{"compound": "HfZnGa", "space_group": "No. 74", "method": "r²SCAN", "ρ × λ (worst axis) [×10⁻¹⁶ Ω m²]": 21.1}
{"compound": "MoRu2Zn", "space_group": "P4/mmm", "method": "r²SCAN", "ρ × λ (worst axis) [×10⁻¹⁶ Ω m²]": 32.7}
{"compound": "Hf4SnC2Te", "space_group": "No. 187", "method": "r²SCAN", "ρ × λ (worst axis) [×10⁻¹⁶ Ω m²]": 80.6}
{"compound": "BaIr2Sn2", "space_group": "I4/mmm", "method": "r²SCAN", "ρ × λ (worst axis) [×10⁻¹⁶ Ω m²]": 12.9}
{"compound": "AuTl2", "space_group": "No. 140", "method": "r²SCAN", "ρ × λ (worst axis) [×10⁻¹⁶ Ω m²]": 21.2}
{"compound": "La2Cu4InSn3", "space_group": "P-4m2", "method": "r²SCAN", "ρ × λ (worst axis) [×10⁻¹⁶ Ω m²]": 28.9}
{"compound": "NiAuAl4", "space_group": "No. 123", "method": "r²SCAN", "ρ × λ (worst axis) [×10⁻¹⁶ Ω m²]": 11.9}
{"compound": "Sc6PdTe2", "space_group": "P-62m", "method": "r²SCAN", "ρ × λ (worst axis) [×10⁻¹⁶ Ω m²]": 57.2, "charge-current spin polarization Pj [%]": 11}
{"compound": "Ni5GeB2", "space_group": "No. 140", "method": "r²SCAN", "ρ × λ (worst axis) [×10⁻¹⁶ Ω m²]": 17.7}
{"compound": "Mg2HfPd2", "space_group": "No. 65", "method": "r²SCAN", "ρ × λ (worst axis) [×10⁻¹⁶ Ω m²]": 12.7}
{"compound": "La5Au", "space_group": "P4/mmm", "method": "r²SCAN", "ρ × λ (worst axis) [×10⁻¹⁶ Ω m²]": 45.9}
{"compound": "Sr3Pd7Ga2", "space_group": "No. 166", "method": "r²SCAN", "ρ × λ (worst axis) [×10⁻¹⁶ Ω m²]": 33.8}
{"compound": "CrPd6Cu2", "space_group": "C2/m", "method": "r²SCAN", "ρ × λ (worst axis) [×10⁻¹⁶ Ω m²]": 23.2}
{"compound": "La2Cu2Sn3", "space_group": "No. 63", "method": "r²SCAN", "ρ × λ (worst axis) [×10⁻¹⁶ Ω m²]": 104}
{"compound": "Nb4SnC2S", "space_group": "No. 187", "method": "r²SCAN", "ρ × λ (worst axis) [×10⁻¹⁶ Ω m²]": 30.6}
{"compound": "RhPd3Pt4", "space_group": "No. 139", "method": "r²SCAN", "ρ × λ (worst axis) [×10⁻¹⁶ Ω m²]": 7.08, "charge-current spin polarization Pj [%]": 4}
{"compound": "CaNi5As3", "space_group": "No. 63", "method": "r²SCAN", "ρ × λ (worst axis) [×10⁻¹⁶ Ω m²]": 32.3}
{"compound": "Mg2ZnIn", "space_group": "P4/mmm", "method": "r²SCAN", "ρ × λ (worst axis) [×10⁻¹⁶ Ω m²]": 8.51}
{"compound": "Ta2P", "space_group": "No. 58", "method": "r²SCAN", "ρ × λ (worst axis) [×10⁻¹⁶ Ω m²]": 32.4}
{"compound": "Ti20Ge9Sb3", "space_group": "No. 6", "method": "r²SCAN", "ρ × λ (worst axis) [×10⁻¹⁶ Ω m²]": 39.3}
{"compound": "MnNi12Ge3", "space_group": "No. 123", "method": "r²SCAN", "ρ × λ (worst axis) [×10⁻¹⁶ Ω m²]": 28.0, "charge-current spin polarization Pj [%]": 44}
{"compound": "LaCrN2", "space_group": "No. 64", "method": "r²SCAN", "ρ × λ (worst axis) [×10⁻¹⁶ Ω m²]": 36.3}
{"compound": "Ca2InSbN", "space_group": "No. 123", "method": "r²SCAN", "ρ × λ (worst axis) [×10⁻¹⁶ Ω m²]": 52.4}
{"compound": "LaPd9Zn3", "space_group": "No. 12", "method": "r²SCAN", "ρ × λ (worst axis) [×10⁻¹⁶ Ω m²]": 23.8}